Calculated properties

| formula | space group | functional | CBM deformation potential E_def [eV] |
|---|---|---|---|
| InS₄Sb | P2/m, monoclinic | strained cells' levels (r2SCAN, without spin-orbit coupling) | 1.0 |